Crystal & Space group & Method & Result \\
\hline
Na$_2$TcI$_6$ & R$\bar{3}$, No. 148 & r²SCAN+rVV10 shifted to the HSE06 gap & refractive index at 589 nm (across c) 3.16; refractive index at 589 nm (along c) 3.45 \\
Ba$_3$GeTe$_4$ & Pmn2$_1$, No. 31 & HSE & calculated band gap 2.3 eV \\